Compound & Symmetry & Functional & Result \\
\hline
Fr$_2$S$_8$U$_3$ & C2/m, #12 & r2SCAN+rVV10 & energy above hull 31 meV/atom; density 5.21 g/cm³; formation energy with spin-orbit coupling -1.630 eV/atom \\
Eu$_2$O$_5$PdSr & P4/mbm, #127 & r2SCAN & energy above hull 50 meV/atom; cohesive energy 5.25 eV/atom; density 7.59 g/cm³ \\
O$_6$RbTaW & Ima2, #46 & r2SCAN & energy above hull 0.0 meV/atom; cohesive energy 6.45 eV/atom; density 6.45 g/cm³; formation energy with spin-orbit coupling -2.697 eV/atom \\
Se$_8$V$_9$ & P1, #1 & r2SCAN & energy above hull 97 meV/atom; cohesive energy 4.56 eV/atom; density 5.65 g/cm³ \\